Simulation summary

We ran r²SCAN on the (100) surface plane of Ba-Pd-Bi compound BaPd₂Bi₂ (P2₁/m) (remark: on (100), S next to Ba, H to Pd) and found that its barrier to splitting adsorbed H2S in r2SCAN is 0.05 eV and its energy of H2S's fragments side by side in r2SCAN is -1.16 eV.